Simulation summary

Task: estimate the r²SCAN result for intermetallic Y₃Mg₂Au₃Cd in Amm2, orthorhombic.
Answer: energy above the convex hull 0.0 meV atom⁻¹, cohesive energy 3.76 eV per atom, DOS(EF) 0.67 per eV per atom, bare Sommerfeld coefficient 14.31 mJ/(mol K²), theoretical density 8.33 g cm⁻³ and SOC-corrected formation energy -0.779 eV per atom

Task: estimate the r²SCAN result for La₃FeC₃ (lanthanum iron carbide) in Cmcm, orthorhombic.
Answer: energy above the convex hull 109 meV atom⁻¹, cohesive energy 5.75 eV per atom, DOS(EF) 0.33 per eV per atom, bare Sommerfeld coefficient 5.39 mJ/(mol K²) and theoretical density 6.48 g cm⁻³

Task: estimate the r²SCAN result for ScPt8 in I4/mmm.
Answer: energy above the convex hull 0.0 meV atom⁻¹, cohesive energy 6.01 eV per atom, DOS(EF) 1.04 per eV per atom, bare Sommerfeld coefficient 22.05 mJ/(mol K²), theoretical density 19.13 g cm⁻³ and SOC-corrected formation energy -0.497 eV per atom

Q: What does r²SCAN give for Ba₂Zr₆O₁₃ (barium zirconium oxide) in C2/m, monoclinic?
A: The energy above the convex hull is 128 meV atom⁻¹, the cohesive energy is 7.04 eV per atom, the DOS(EF) is 0.08 per eV per atom, the bare Sommerfeld coefficient is 3.8 mJ/(mol K²) and the theoretical density is 5.34 g cm⁻³.

Task: estimate the r²SCAN result for YIr in Pnma.
Answer: energy above the convex hull 74 meV atom⁻¹, cohesive energy 6.41 eV per atom, DOS(EF) 0.24 per eV per atom, bare Sommerfeld coefficient 1.14 mJ/(mol K²), theoretical density 10.68 g cm⁻³ and SOC-corrected formation energy -0.771 eV per atom
Experiment gives YIr (phase not stated) a formation enthalpy of -132 kJ/mol, or -0.683 eV/atom (298 K, high temperature calorimetry).

Q: What does r²SCAN give for intermetallic Nb₃Fe₈Ga in R3m, rhombohedral?
A: The energy above the convex hull is 62 meV atom⁻¹, the cohesive energy is 5.00 eV per atom, the DOS(EF) is 0.79 per eV per atom, the bare Sommerfeld coefficient is 22.2 mJ/(mol K²) and the theoretical density is 8.26 g cm⁻³.

Task: estimate the r²SCAN result for SrAg₂As₂ (strontium silver arsenide) in I4/mmm, tetragonal.
Answer: energy above the convex hull 41 meV atom⁻¹, cohesive energy 3.18 eV per atom, DOS(EF) 0.36 per eV per atom, bare Sommerfeld coefficient 4.25 mJ/(mol K²) and theoretical density 6.77 g cm⁻³

Task: estimate the r²SCAN result for Ca2PtGe in P21/m.
Answer: energy above the convex hull 58 meV atom⁻¹, cohesive energy 4.30 eV per atom, DOS(EF) 0.31 per eV per atom, bare Sommerfeld coefficient 2.88 mJ/(mol K²), theoretical density 5.83 g cm⁻³ and SOC-corrected formation energy -0.851 eV per atom